Crystal & Space group & Functional & Result \\
\hline
Nb₄O & I4/mmm & r²SCAN & unit cell volume 154.3 Å³; number of atoms in the cell 10 \\
ScHf₇W₄C₁₂ & Pm & r²SCAN & conventional cell volume 277.9 Å³; number of formula units Z 1; volume per atom 11.58 Å³ \\
Na₃Tl₃FeO₄ & P6₃mc & PBE+U & volume of the unit cell (Z = 2) 407.9 Å³ \\
CsLaAsCl & R3m & PET-OMAD-S (machine-learned potential) & unit cell volume (hexagonal axes) 411.7 Å³; number of atoms in the cell 12 \\
CaYPTe & R3m & MACE-MPA-0 (machine-learned potential) & unit-cell volume (hexagonal axes) 328.9 Å³; number of atoms in the cell 12 \\
Ba3Sr3Ir3AlGa2 & Cm & PET-OMat-S (machine-learned potential) & cell volume V (24 atoms) 834.8 Å³ \\
KPd₃ & Pm3̄m & r²SCAN & volume of the conventional unit cell 72.12 Å³; number of atoms in the cell 4; volume per atom 18.03 Å³ \\
Zn₅S₄Se & Cm & Stillinger-Weber (force field) & unit cell volume 410.4 Å³; number of formula units Z 2; volume per atom 20.52 Å³ \\